DFT results

Compound & Symmetry & Theory & Result \\
\hline
Heusler MgPd$_{2}$Sb & - & DFT-r2SCAN & unit cell volume (Z = 4) 273.2 Å³; volume per atom 17.08 Å³ \\
Hf$_{2}$ZrC$_{3}$ & P$\bar{3}$m1, trigonal & DFT-PBE & cell volume 76.52 Å³; number of formula units Z 1 \\
Mg$_{2}$PtSn & F$\bar{4}$3m, cubic & DFT-r2SCAN & cell volume V (16 atoms) 292.0 Å³ \\
AlGa$_{3}$O$_{4}$F$_{4}$ & P$\bar{6}$m2, hexagonal & SevenNet-0 (machine-learned potential) & cell volume 141.2 Å³; number of formula units Z 1; volume per atom 11.76 Å³ \\
Bi$_{2}$Sb$_{2}$SeTe$_{5}$ & C2/m, monoclinic & rev-vdW-DF2 & conventional cell volume 658.3 Å³; number of atoms in the cell 20 \\
HfZr2SnO8 & P-42m & DFT-HSE06 & unit cell volume (12 atoms) 132.6 Å³ \\
indium nitride & - & GFN1-xTB (tight binding) & cell volume V (4 atoms) 69.66 Å³; volume per atom 17.41 Å³ \\
Pb$_{5}$SnS$_{6}$ & C2/m, monoclinic & DFT-HSE06 & conventional cell volume (24 atoms) 630.2 Å³ \\